First-principles data

tetragonal rutile SnO2, oxygen divacancy | hybrid DFT (HSE06) (remark: v_O–v_O(+4) may not be converged) | metastable (+4/+3) charge transition level above the VBM 1.67 eV | metastable (+4/+3) charge transition level below the CBM 1.17 eV
alpha-Al2O3 [R-3c, no. 167], substitutional Ga on the Al site | DFT (r2SCAN) (remark: some electrons of Ga_Al(-2) may be the host's own) | metastable (-1/-2) charge transition level above the VBM 6.47 eV
monoclinic HfO2 [P21/c], F on O's site next to Nb on Hf's site | hybrid DFT (HSE06) (remark: some electrons of F_O–Nb_Hf(-3) may be the host's own) | metastable (-2/-3) charge transition level above the VBM 5.49 eV | metastable (-2/-3) charge transition level below the CBM 0.20 eV
B1 N1 [F-43m, no. 216], complex formed by substitutional C on the B site and substitutional C on the B site | hybrid DFT (HSE06) (remark: some electrons of C_B–C_B(-4) may be the host's own; C_B–C_B(-4) may not be converged) | metastable (-3/-4) charge transition level above the VBM 5.10 eV | metastable (-3/-4) charge transition level below the CBM 0.69 eV
Al1 N1, substitutional O on the N site | PBE0 | metastable (+1/0) charge transition level above the VBM 5.69 eV | metastable (0/-1) charge transition level above the VBM 5.35 eV
ordered Hf0.5Zr0.5O2 [Pc, no. 7], complex formed by substitutional Sc on the Hf site and substitutional Sc on the Hf site, ordered alloy | hybrid DFT (HSE06) | metastable (0/-1) charge transition level above the VBM 1.64 eV | metastable (0/-1) charge transition level below the CBM 3.94 eV | metastable (-1/-2) charge transition level above the VBM 1.03 eV | metastable (-1/-2) charge transition level below the CBM 4.56 eV
monoclinic ZrO2 [P21/c], Mg on Zr's site next to interstitial H | hybrid DFT (HSE06) (remark: the host may rearrange around Mg_Zr–H_i(+1)) | metastable (+1/0) charge transition level above the VBM 1.48 eV | metastable (+1/0) charge transition level below the CBM 3.72 eV
hexagonal La2O3, lanthanum–oxygen divacancy | PBE0 | metastable (-3/-4) charge transition level above the VBM 5.67 eV
O1 Zn1, oxygen divacancy | hybrid DFT (HSE06) | metastable (+3/+2) charge transition level above the VBM 0.40 eV | metastable (+3/+2) charge transition level below the CBM 2.14 eV | metastable (+2/+1) charge transition level above the VBM 2.04 eV | metastable (+2/+1) charge transition level below the CBM 0.49 eV | metastable (+1/0) charge transition level above the VBM 1.55 eV | metastable (+1/0) charge transition level below the CBM 0.98 eV
wurtzite GaN [P63mc], P on N's site next to Sc on Ga's site | DFT (r2SCAN) (remark: P_N–Sc_Ga(+6) can rearrange into a lower defect; P_N–Sc_Ga(+6) may not be converged) | metastable (+6/+5) charge transition level above the VBM -0.15 eV
alpha-quartz SiO2 [P3221], Mg on Si's site next to interstitial H | hybrid DFT (HSE06) (remark: Mg_Si–H_i(-3) is lower with its parts further apart; the host may rearrange around Mg_Si–H_i(-3); Mg_Si–H_i(-3) may not be converged) | metastable (-2/-3) charge transition level above the VBM 6.17 eV | metastable (-2/-3) charge transition level below the CBM 1.61 eV
cubic Y2O3, complex formed by substitutional Si on the Y site and substitutional Si on the Y site | DFT (r2SCAN) (remark: the host may rearrange around Si_Y–Si_Y(-2)) | metastable (-1/-2) charge transition level above the VBM 4.07 eV